## zinc tin nitride [Ima2]
PBEsol results
cell volume V (Z = 8): 437.2 Å³

## C7H7IO [Pca21]
r2SCAN+rVV10 results
cell volume V (64 atoms): 723.8 Å³
volume per atom: 11.31 Å³

## CsZnInP2 [C2/m]
PBEsol results
cell volume V (20 atoms): 549.8 Å³

## Ca3NAs [Pm-3m]
PET-OMat-S+D3(BJ) (machine-learned potential) results
cell volume V: 104.1 Å³
number of atoms in the cell: 5
volume per atom: 20.82 Å³

## NbIr3 [Pm-3m]
r2SCAN results
cell volume V: 59.28 Å³
number of formula units Z: 1
volume per atom: 14.82 Å³

## Ti2NbN3 [C2/m]
PET-MAD-S 1.6 (machine-learned potential) results
cell volume V (24 atoms): 238.7 Å³
volume per atom: 9.946 Å³

## TiNbC [P3m1]
r2SCAN results
cell volume V: 40.77 Å³
number of atoms in the cell: 3

## ZnPtTeO6 [P321]
r2SCAN results
cell volume V: 299.7 Å³
number of formula units Z: 3

## Pb2H3Br [P-3m1]
revTPSS results
cell volume V (Z = 1): 105.6 Å³
volume per atom: 17.61 Å³

## BeAg2GeSe4 [Fmm2]
PBEsol results
cell volume V (Z = 4): 720.1 Å³

## BaPdCuSi2 [I-4m2]
r2SCAN results
cell volume V: 195.1 Å³
number of atoms in the cell: 10

## ZrTaCo4 [F-43m]
BEEF-vdW results
cell volume V: 318.9 Å³
number of formula units Z: 4
volume per atom: 13.29 Å³